compound	symmetry	theory	result
Sr2SbBr	I41/amd, #141	SevenNet-0 (machine-learned potential)	volume of the unit cell 581.1 Å³; number of atoms in the cell 16
ordered Ga0.8Al0.2Sb	Imm2, #44	optB88-vdW	volume of the unit cell (20 atoms) 610.6 Å³
BaTi2O5	C2/m, #12	DFT-PBEsol	volume of the unit cell 601.0 Å³; number of formula units Z 6
ordered Sr2ZnSb1.5P0.5	Cm, #8	DFT-r2SCAN	volume of the unit cell 606.5 Å³; number of atoms in the cell 20
Ga4As3P	P-43m, #215	DFT-PBEsol	volume of the unit cell 176.1 Å³; number of formula units Z 1; volume per atom 22.02 Å³
Y2PtSi3	P6/mmm, #191	DFT-r2SCAN	volume of the unit cell 234.0 Å³; number of atoms in the cell 12; volume per atom 19.50 Å³
TaFeGe	P-62m, #189	DFT-r2SCAN	volume of the unit cell 124.7 Å³; number of formula units Z 3
Ti4Mo3	C2/m, #12	DFT-r2SCAN	volume of the unit cell 225.3 Å³; number of formula units Z 2